* UNiRbS4 [P21/m, No. 11]: r²SCAN plasma frequency 0.46 eV, rms Fermi velocity 0.98 ×10⁵ m/s, resistivity times mean free path 264 ×10⁻¹⁶ Ω m², lowest plasma frequency 0.03 eV, highest plasma frequency 0.59 eV, resistivity times mean free path along best axis 138 ×10⁻¹⁶ Ω m²
* Sn6Ni6La [Immm, No. 71]: r²SCAN interband ε2 (0.5 eV) 63, interband ε2 (0.75 eV) 39, interband ε2 (1 eV) 38, interband ε2 (1.25 eV) 27, interband ε2 (1.5 eV) 21, interband ε2 (2 eV) 19
* WNb4Si3 [I4/mcm, No. 140], (114)-oriented surface: r²SCAN surface energy 2.48 J/m2
* a-Si-Al-B-O-N (cation ratio Si:Al:B = 40:38:22, N/(N+O) = 0.17): r2SCAN with HSE06's shift (remark: a learned potential made the glass) calculated Tauc gap 5.834 eV, refractive index at 633 nm 1.624
* InPdEu [P-62m, No. 189]: r²SCAN states at the Fermi level per eV per atom of its element (Eu 5d) 0.46, states at the Fermi level per eV per atom of its element (Eu 4f) 0.83, states at the Fermi level per eV per atom of its element (Pd 4d) 0.18, states at the Fermi level per eV per atom of its element (In 5s) 0.034, states at the Fermi level per eV per atom of its element (In 5p) 0.62
* Mg3LaRb2F12 [R-3m, No. 166]: HSE06 calculated least direct gap 0.19 eV
* P63/mmc Ti2InN(0001) on P-6m2 WN(0001): r2SCAN+rVV10 work of separation 6.41 J/m², shortest distance across 2.55 Å, contact potential -0.471 eV
* C1b SnPtMn: PET-OMat-S (machine-learned potential) bulk modulus 110 GPa
* Bi2TbTl3Te6 [C2/m, No. 12]: r2SCAN+rVV10 shifted to the HSE06 gap refractive index at 589 nm (at 42° from c) 6.11, refractive index at 589 nm (along b) 6.40, refractive index at 589 nm (at 24° from a) 6.74
* Mg2KCl5 [Cmcm, No. 63]: r²SCAN field gradient Vzz (K) -1.63 ×10²¹ V/m², field gradient's asymmetry (K) 0.30, quadrupole coupling size (K) 2.37 MHz, highest NQR line (K) 1.20 MHz, field gradient Vzz (Mg) 1.14 ×10²¹ V/m², field gradient's asymmetry (Mg) 0.41
* Au2S [Pn-3m, No. 224], uniaxially strained by +1.6% along [111], zero transverse strain: r²SCAN calculated band gap 2.39 eV
* Y5Co2O12 [P1]: r2SCAN+U rms displacement at 298 K (Y, a) 0.062 Å, rms displacement at 298 K (Y, b) 0.060 Å, rms displacement at 298 K (Y, c) 0.063 Å, rms displacement at 298 K (Co, a) 0.053 Å, rms displacement at 298 K (Co, b) 0.054 Å, rms displacement at 298 K (Co, c) 0.057 Å